Simulation summary

- Si$_3$C$_4$ (space group No. 55): r²SCAN+rVV10 width of the transparency window above the lowest plasmon 3.68 eV, hyperbolic window width ΔE 0.95 eV, C*$_{ab}$ 3, lightness index L* 49, CIELAB a* -1, color coordinate b* -3
- PtAu$_2$Al$_6$ intermetallic (space group No. 71): r²SCAN width of the transparency window above the lowest plasmon 0.00 eV, hyperbolic window width ΔE 0.00 eV, C*$_{ab}$ 65, lightness index L* 89, CIELAB a* -5, color coordinate b* 65